DFT results

Crystal; Symmetry; Functional; Result
YCoSi; Pnma; r2SCAN meta-GGA; "volume of the unit cell 201.5 Å³; number of formula units Z 4"
Ca2ZrPbO6 (calcium zirconium lead oxide); P4/mmm, #123; TPSS; "volume of the unit cell 146.2 Å³; number of atoms in the cell 10"
Na3Ba2SrBiSb2; Amm2, #38; r2SCAN+rVV10; "volume of the unit cell 615.4 Å³; number of formula units Z 2; volume per atom 34.19 Å³"
Ni-Co-In compound Ni2CoIn3; Cmmm, #65; MACE-MPA-0 (machine-learned potential); "volume of the unit cell (Z = 2) 210.9 Å³; volume per atom 17.57 Å³"
Mg2ZnO3 (magnesium zinc oxide); Cmc21, #36; r2SCAN meta-GGA; volume of the unit cell (Z = 4) 283.2 Å³
Ba-Ni-Hg-Sn compound Ba6NiHgSn; Immm, #71; r2SCAN meta-GGA; "volume of the unit cell 1515 Å³; number of formula units Z 4"
Co-Ir-Zn compound CoIr2Zn5; Pbam, #55; r2SCAN+rVV10; "volume of the unit cell 209.9 Å³; number of formula units Z 2"
B11 AgTi; P4/nmm; PET-OMAD-S (machine-learned potential); "volume of the unit cell 66.05 Å³; number of atoms in the cell 4"
BaLiAs (barium lithium arsenide); Cmcm, #63; r2SCAN meta-GGA; "volume of the unit cell 377.5 Å³; number of formula units Z 4"
Cd3ZnTe4 (cadmium zinc telluride); Amm2, #38; DFT (PBEsol); "volume of the unit cell 520.4 Å³; number of atoms in the cell 16; volume per atom 32.52 Å³"
ZnCdTe2; P-4m2; DFT-LDA; "volume of the unit cell 119.9 Å³; number of formula units Z 1; volume per atom 29.98 Å³"
LaLuTa2O8 (lanthanum lutetium tantalum oxide); P2, #3; MACE-MPA-0 (machine-learned potential); "volume of the unit cell 159.2 Å³; number of formula units Z 1; volume per atom 13.27 Å³"
CsMg4P3 (cesium magnesium phosphide); P4/mmm, #123; HSE06 hybrid DFT; "volume of the unit cell 202.0 Å³; number of formula units Z 1"
GaOF; Pnma, #62; r2SCAN+D4; "volume of the unit cell 134.8 Å³; number of formula units Z 4; volume per atom 11.23 Å³"
NaCl-type SnSe; -; PW91; "volume of the unit cell 221.9 Å³; number of atoms in the cell 8; volume per atom 27.74 Å³"
AgAuZnGeTe4; I-4, #82; r2SCAN meta-GGA; "volume of the unit cell (16 atoms) 483.6 Å³; volume per atom 30.23 Å³"
Cs2TiPCl; P-6m2, #187; DFT (PBEsol); volume of the unit cell (Z = 1) 178.9 Å³
Nb-Pd compound Nb3Pd2; I4/mmm, #139; r2SCAN+rVV10; volume of the unit cell (10 atoms) 163.7 Å³
NiPt4Al; Cmmm; r2SCAN meta-GGA; "volume of the unit cell 169.8 Å³; number of atoms in the cell 12; volume per atom 14.15 Å³"
Ca4SbTe2Cl; I4/mmm, #139; DFT (PBEsol); "volume of the unit cell 479.5 Å³; number of formula units Z 2"
Sn2CSi; P-4m2, #115; DFT-LDA; volume of the unit cell (4 atoms) 81.90 Å³
BaSrTi2O6 (barium strontium titanium oxide); P4/mmm, #123; MACE-MPA-0 (machine-learned potential); "volume of the unit cell 126.8 Å³; number of atoms in the cell 10"
Ru-Cu-Al compound RuCuAl4; I422, #97; DFT (PBE); "volume of the unit cell 185.7 Å³; number of atoms in the cell 12; volume per atom 15.47 Å³"
CuZnPS4; I-4, #82; r2SCAN meta-GGA; "volume of the unit cell 278.6 Å³; number of formula units Z 2"